SnCu2RhSc4 in R-3m | PBEsol | DOS within ~0.2 eV of EF: 0.765 states/eV per atom
Ru with C in solid solution (400 K) | r2SCAN | E_seg,min: -1.923 eV | misfit volume ΔV: 8.005 Å3
Cd4TeSeS2 in I-42m | HSE06+SOC | S_undoped(900 K) with DOS scattering: -814 μV K⁻¹
Zn2SrBa2 in P-3m1 | MACE-MPA-0 (machine-learned potential) | wavenumber of the lowest-lying optical phonon at the Brillouin zone centre (negative if imaginary): 59.25 cm-1
IrTiF5 in Cmmm | r2SCAN+U | net magnetization: 0.00 μB/atom
CrV4Ti in C2/m, (010) slab, 6.2 Å film | r2SCAN+rVV10 | specific surface energy: 2.82 J m⁻²
Zr3TiSn2 in Ibam | r2SCAN | net magnetization: 0.00 μB/atom
In2Te2S in Imm2, holes | HSE06+SOC | thermopower at 300 K for a doping level of 1e+18 cm⁻³: 398 μV K⁻¹ | thermopower at 300 K for a doping level of 1e+19 cm⁻³: 214 μV K⁻¹ | thermopower at 300 K for a doping level of 1e+20 cm⁻³: 98 μV K⁻¹ | thermopower at 300 K for a doping level of 1e+21 cm⁻³: 48 μV K⁻¹
BAl6P2As5 in Imm2, +1% biaxial strain in the (001) plane | TASK | calculated direct gap Eg,dir: 1.257 eV
Zn3MgO4 in I-42m | r2SCAN | D_calc: 5.01 g/cm3 | energy relative to competing phases: 37 meV/atom | cohesion energy: 4.12 eV per atom
WLaO4 in Cmmm | PBEsol | Hill shear modulus: 50.04 GPa | E_Hill: 136.9 GPa | Voigt-Reuss-Hill Poisson ratio ν_VRH: 0.368 | isotropic aggregate VP: 5.650 km/s | aggregate shear-wave velocity VS: 2.580 km/s | Debye temperature from elastic wave velocities: 357.2 K
Zr6ScN8 in Fm-3m | r2SCAN | net magnetization: 0.00 μB/atom